Calculated properties

r²SCAN run on AuNb2 [#129] finished: distance to the convex hull = 31 meV/atom, cohesive energy per atom = 5.56 eV atom⁻¹, N(EF) = 0.77 per eV per atom, bare linear specific-heat coefficient γb = 5.43 mJ/(mol K²), ρ = 11.9 g/cm3, formation enthalpy with spin-orbit coupling = -0.155 eV atom⁻¹